Task: estimate the r²SCAN with HSE06 band edges result for a P_As center in As1 Rh1 Sb1 (space group P21/c) (in the growth that favours it most).
Answer: charge-state 0 formation energy (EF at the VB maximum) 0.09 eV

Q: What does r²SCAN with HSE06 band edges give for a Te_Sb center in O2 Sb2 Se3 Sr2 (space group C2/m) (in the growth that favours it most) (remark: further charges may be stable; By its imaginary polar vibration the perfect crystal would distort at 0 K, and these numbers are for the undistorted form)?
A: The charge-state +1 formation energy (EF at the VB maximum) is 0.52 eV, the charge-state 0 formation energy (EF at the VB maximum) is 1.04 eV and the charge-state -1 formation energy (EF at the VB maximum) is 1.44 eV.

Q: What does r²SCAN+rVV10 with HSE06 band edges give for a H_i center in In1 Se3 Si1 (space group C2/m) (in the growth that favours it most)?
A: The charge-state +1 formation energy (EF at the VB maximum) is 0.92 eV, the charge-state 0 formation energy (EF at the VB maximum) is 1.95 eV and the charge-state -1 formation energy (EF at the VB maximum) is 2.22 eV.

Task: estimate the r²SCAN with HSE06 band edges result for interstitial Sr in Sr2(CN2)Cl2 (space group C2/m) (in the growth that favours it most) (remark: further charges may be stable).
Answer: charge-state +2 formation energy (EF at the VB maximum) -4.93 eV, charge-state +1 formation energy (EF at the VB maximum) -0.88 eV and charge-state 0 formation energy (EF at the VB maximum) 2.92 eV

Q: What does r²SCAN+rVV10 with HSE06 band edges give for a Sb_Al center in Al2 Ga1 Sb3 (space group Cc) (site 4a at 0.0 0.42 1.0, in the growth that favours it most)?
A: The charge-state -4 formation energy (EF at the VB maximum) is 8.38 eV.

Task: estimate the r²SCAN with HSE06 band edges result for a Ge_P center in Mg1 P4 (space group P21/c) (site 4e at 0.4 0.61 0.1, in the growth that favours it most).
Answer: charge-state 0 formation energy (EF at the VB maximum) 1.21 eV and charge-state -1 formation energy (EF at the VB maximum) 1.29 eV

Q: What does r²SCAN with HSE06 band edges give for an O_N center in wurtsalt ZnZrN2 (site 1a at 0 0 0.63, in equilibrium with the phases into which the crystal would decompose) (remark: further charges may be stable)?
A: The charge-state +1 formation energy (EF at the VB maximum) is -1.24 eV.

Task: estimate the r²SCAN with HSE06 band edges result for a H_i center in As2 O8 Zn3 (space group P21/c) (in the growth that favours it most) (remark: further charges may be stable).
Answer: charge-state +1 formation energy (EF at the VB maximum) -1.91 eV and charge-state -1 formation energy (EF at the VB maximum) 5.95 eV